DFT results

cubic La3Al5S12 in Ia-3d, cubic
functional: DFT (r2SCAN)
remark: without LO-TO splitting
highest zone-center phonon: 492 cm-1

trigonal Hf7W6O30 in P3, trigonal
functional: DFT (r2SCAN)
remark: without LO-TO splitting
highest zone-center phonon: 977 cm-1

trigonal GaAl5P5As in P3m1, trigonal
functional: GFN1-xTB (tight binding)
remark: without LO-TO splitting
highest zone-center phonon: 432 cm-1

cubic Rb2AgIrCl6 in Fm-3m, cubic
functional: r2SCAN+rVV10
remark: has imaginary modes; without LO-TO splitting
highest zone-center phonon: 345 cm-1

tetragonal VAl4 in I4/m, tetragonal
functional: DFT (r2SCAN)
remark: without LO-TO splitting
highest zone-center phonon: 371 cm-1

orthorhombic elemental barium (Ba) in Cmcm, orthorhombic
functional: DFT (r2SCAN)
remark: without LO-TO splitting
highest zone-center phonon: 76 cm-1

tetragonal In4AlAs5 in I-4m2, tetragonal
functional: PET-OMat-S (machine-learned potential)
remark: without LO-TO splitting
highest zone-center phonon: 330 cm-1

hexagonal NaBC in P63/mmc, hexagonal, +3% biaxial strain in the (0001) plane, other dimensions held
functional: DFT (LDA)
remark: without LO-TO splitting
highest zone-center phonon: 961 cm-1

orthorhombic disilicon dinitride oxide (Si2N2O) in Cmc21, orthorhombic, +3.38% shear strain between [001] and [100]
functional: DFT (r2SCAN)
remark: without LO-TO splitting
highest zone-center phonon: 1081 cm-1

tetragonal Y2ZnIn in P4/mmm, tetragonal
functional: hybrid DFT (HSE06)
remark: without LO-TO splitting
highest zone-center phonon: 156 cm-1

monoclinic SrPdO3 in C2/m, monoclinic, -1% biaxial strain in the (010) plane
functional: DFT (PBEsol)
remark: without LO-TO splitting
highest zone-center phonon: 617 cm-1

tetragonal WCu4 in I4/m, tetragonal
functional: MACE-MPA-0 (machine-learned potential)
remark: doubtful: it relaxed to a cell whose proportions differ from the given one's by over 8%; without LO-TO splitting
highest zone-center phonon: 204 cm-1